Ba$_{2}$B$_{2}$O$_{5}$ [P-1] was studied in DFT (r2SCAN) (remark: without LO-TO splitting), where its top zone-centre optical mode equals 1426 cm⁻¹.
EuMn$_{2}$As$_{2}$ [P-3m1] was studied in PET-OMat-S (machine-learned potential) (remark: not the ground state; without LO-TO splitting), where its top zone-centre optical mode equals 292 cm⁻¹.
Within DFT (r2SCAN), BiGaWO6 [P-31c] (remark: has imaginary modes; without LO-TO splitting) is found to have a top zone-centre optical mode of 794 cm⁻¹.
L12 TiAl3 [Pm-3m] (+1.5% shear strain between [110] and [001]) was studied in HSEsol (remark: without LO-TO splitting), where its top zone-centre optical mode equals 365 cm⁻¹.
Na$_{3}$BiS$_{4}$ [I-42m] (on the lattice of Ag3BiS4) was studied in PET-OMAD-S (machine-learned potential) (remark: without LO-TO splitting), where its top zone-centre optical mode equals 373 cm⁻¹.
In$_{2}$Al$_{2}$P$_{3}$As [R3m] (+1.5% biaxial strain in the (0001) plane) was studied in PET-OMAD-S (machine-learned potential) (remark: without LO-TO splitting), where its top zone-centre optical mode equals 423 cm⁻¹.
PbZn$_{2}$Te$_{3}$ [Imm2] was studied in PET-OMAD-S+D3(BJ) (machine-learned potential) (remark: without LO-TO splitting), where its top zone-centre optical mode equals 195 cm⁻¹.
Ca$_{2}$HfZrP$_{4}$ [P2/m] was studied in MACE-MPA-0 (machine-learned potential) (remark: without LO-TO splitting), where its top zone-centre optical mode equals 314 cm⁻¹.
Within DFT (r2SCAN), BaPtInSn2 [Imm2] (+1.6% biaxial strain in the (001) plane) (remark: without LO-TO splitting) is found to have a top zone-centre optical mode of 166 cm⁻¹.
RbC [P-62m] was studied in DFT (r2SCAN) (remark: without LO-TO splitting), where its top zone-centre optical mode equals 1884 cm⁻¹.
Within DFT (PBEsol), ordered Si$_{0.5}$Sn$_{0.5}$ [P6$_{3}$mc] (+1% biaxial strain in the (0001) plane) (remark: without LO-TO splitting) is found to have a top zone-centre optical mode of 338 cm⁻¹.
MgPd$_{5}$Al$_{2}$ [I4/mmm] was studied in DFT (PBEsol) (remark: without LO-TO splitting), where its top zone-centre optical mode equals 348 cm⁻¹.